Simulation summary

| Compound | Symmetry | Theory | Result | experiment |
|---|---|---|---|---|
| monoclinic intermetallic Mg8Ir2In | #12 | r2SCAN | energy above the hull (EAH) 85 meV per atom; energy of cohesion 2.97 eV per atom; total DOS at the Fermi energy 0.31 per eV per atom; unrenormalized Sommerfeld coefficient γ_0 7.9 mJ/(mol K²); crystallographic density D_x 5.00 g/cm^3; formation energy with SOC -0.193 eV per atom | - |
| monoclinic Sc4As2SeS | #10 | r2SCAN | energy above the hull (EAH) 15 meV per atom; energy of cohesion 5.23 eV per atom; total DOS at the Fermi energy 0.40 per eV per atom; unrenormalized Sommerfeld coefficient γ_0 7.60 mJ/(mol K²); crystallographic density D_x 4.61 g/cm^3 | - |
| tetragonal lanthanum magnesium manganese carbide (La2MgMnC) | #123 | r2SCAN | energy above the hull (EAH) 45 meV per atom; energy of cohesion 4.23 eV per atom; total DOS at the Fermi energy 0.50 per eV per atom; unrenormalized Sommerfeld coefficient γ_0 5.85 mJ/(mol K²); crystallographic density D_x 5.17 g/cm^3 | - |
| hexagonal zirconium germanide (Zr5Ge3) | #193 | r2SCAN | energy above the hull (EAH) 0.0 meV per atom; energy of cohesion 5.89 eV per atom; total DOS at the Fermi energy 0.42 per eV per atom; unrenormalized Sommerfeld coefficient γ_0 7.84 mJ/(mol K²); crystallographic density D_x 7.04 g/cm^3 | density = 7.29 g/cm³ (Mn5Si3 type, x-ray density) |
| tetragonal yttrium nickel boride (Y4NiB14) | #128 | r2SCAN | energy above the hull (EAH) 0.0 meV per atom; energy of cohesion 6.35 eV per atom; total DOS at the Fermi energy 0.13 per eV per atom; unrenormalized Sommerfeld coefficient γ_0 5.9 mJ/(mol K²); crystallographic density D_x 4.80 g/cm^3 | - |
| Sr2PdSn2 | C2/m | r2SCAN | energy above the hull (EAH) 29 meV per atom; energy of cohesion 3.62 eV per atom; total DOS at the Fermi energy 0.48 per eV per atom; unrenormalized Sommerfeld coefficient γ_0 5.65 mJ/(mol K²); crystallographic density D_x 5.95 g/cm^3; formation energy with SOC -0.774 eV per atom | - |
| rhombohedral intermetallic La2ScCo9 | #166 | r2SCAN | energy above the hull (EAH) 115 meV per atom; energy of cohesion 4.51 eV per atom; total DOS at the Fermi energy 0.81 per eV per atom; unrenormalized Sommerfeld coefficient γ_0 23.0 mJ/(mol K²); crystallographic density D_x 7.87 g/cm^3 | - |
| tetragonal ytterbium tin germanide (Yb2SnGe2) | #127 | r2SCAN | energy above the hull (EAH) 0.0 meV per atom; energy of cohesion 3.72 eV per atom; total DOS at the Fermi energy 0.74 per eV per atom; unrenormalized Sommerfeld coefficient γ_0 8.75 mJ/(mol K²); crystallographic density D_x 8.74 g/cm^3; formation energy with SOC -0.712 eV per atom | - |
| tetragonal intermetallic Ca2Ag4Ga3Al | #115 | r2SCAN | energy above the hull (EAH) 72 meV per atom; energy of cohesion 3.06 eV per atom; total DOS at the Fermi energy 0.46 per eV per atom; unrenormalized Sommerfeld coefficient γ_0 10.9 mJ/(mol K²); crystallographic density D_x 6.08 g/cm^3 | - |
| orthorhombic intermetallic Sc2ZnIn2 | #38 | r2SCAN | energy above the hull (EAH) 46 meV per atom; energy of cohesion 3.33 eV per atom; total DOS at the Fermi energy 0.51 per eV per atom; unrenormalized Sommerfeld coefficient γ_0 6.05 mJ/(mol K²); crystallographic density D_x 6.14 g/cm^3 | - |
| orthorhombic lithium nickel silicide (LiNi3Si) | #63 | r2SCAN | energy above the hull (EAH) 27 meV per atom; energy of cohesion 4.40 eV per atom; total DOS at the Fermi energy 0.59 per eV per atom; unrenormalized Sommerfeld coefficient γ_0 6.90 mJ/(mol K²); crystallographic density D_x 6.81 g/cm^3 | - |
| tetragonal Ag6GeO4(SeO4) | #141 | r2SCAN | energy above the hull (EAH) 0.0 meV per atom; energy of cohesion 3.55 eV per atom; total DOS at the Fermi energy 0.03 per eV per atom; unrenormalized Sommerfeld coefficient γ_0 1.1 mJ/(mol K²); crystallographic density D_x 6.70 g/cm^3 | - |
| Sr2AuAs | Amm2 | r2SCAN+rVV10 | energy above the hull (EAH) 71 meV per atom; energy of cohesion 3.76 eV per atom; total DOS at the Fermi energy 0.08 per eV per atom; unrenormalized Sommerfeld coefficient γ_0 0.72 mJ/(mol K²); crystallographic density D_x 6.54 g/cm^3; formation energy with SOC -1.063 eV per atom | - |
| CaLa3Y2Te6 | C2/m | r2SCAN+rVV10 | energy above the hull (EAH) 22 meV per atom; energy of cohesion 4.96 eV per atom; total DOS at the Fermi energy 0.60 per eV per atom; unrenormalized Sommerfeld coefficient γ_0 17.0 mJ/(mol K²); crystallographic density D_x 6.12 g/cm^3; formation energy with SOC -1.739 eV per atom | - |
| TiWCu | P4/nmm | r2SCAN | energy above the hull (EAH) 0.0 meV per atom; energy of cohesion 5.64 eV per atom; total DOS at the Fermi energy 0.51 per eV per atom; unrenormalized Sommerfeld coefficient γ_0 3.57 mJ/(mol K²); crystallographic density D_x 11.21 g/cm^3; formation energy with SOC -0.115 eV per atom | - |
| cubic palladium titanium sulfide (PdTi2S4) | #227 | r2SCAN | energy above the hull (EAH) 28 meV per atom; energy of cohesion 4.90 eV per atom; total DOS at the Fermi energy 0.22 per eV per atom; unrenormalized Sommerfeld coefficient γ_0 3.64 mJ/(mol K²); crystallographic density D_x 4.25 g/cm^3 | - |